Calculated properties

At the G0W0 from r2SCAN level, Li2Si (R-3m) shows an inelastic lifetime τ of 2 eV electrons in the G0W0 approximation of 5.6 fs, an inelastic mean free path of electrons at 2 eV from one-shot GW of 2.9 nm, an inelastic mean free path of electrons at 5 eV from one-shot GW of 1.1 nm, a G0W0 quasiparticle lifetime of holes 2 eV below the Fermi level of 5.4 fs and a G0W0 hole inelastic mean free path at 2 eV of 2.0 nm.
According to G0W0 from r2SCAN, cubic intermetallic Ag12Al17 (#217) has an inelastic lifetime τ of 2 eV electrons in the G0W0 approximation of 11.5 fs, an inelastic mean free path of electrons at 2 eV from one-shot GW of 5.8 nm, an inelastic mean free path of electrons at 5 eV from one-shot GW of 1.5 nm, a G0W0 quasiparticle lifetime of holes 2 eV below the Fermi level of 10.7 fs and a G0W0 hole inelastic mean free path at 2 eV of 6.8 nm.
At the G0W0 from r2SCAN level, orthorhombic Sr2AuTe (strontium gold telluride) (#63) (start: r²SCAN) shows an inelastic lifetime τ of 2 eV electrons in the G0W0 approximation of 3.3 fs, an inelastic mean free path of electrons at 2 eV from one-shot GW of 1.3 nm, a G0W0 quasiparticle lifetime of holes 2 eV below the Fermi level of 9.6 fs, a G0W0 hole inelastic mean free path at 2 eV of 2.2 nm and an inelastic mean free path of electrons at 5 eV from one-shot GW of 0.6 nm.
At the G0W0 from r2SCAN level, hexagonal SrAuP (strontium gold phosphide) (#194) shows an inelastic lifetime τ of 2 eV electrons in the G0W0 approximation of 17.5 fs, an inelastic mean free path of electrons at 2 eV from one-shot GW of 8.0 nm, an inelastic mean free path of electrons at 5 eV from one-shot GW of 1.9 nm, a G0W0 quasiparticle lifetime of holes 2 eV below the Fermi level of 20.3 fs and a G0W0 hole inelastic mean free path at 2 eV of 8.5 nm.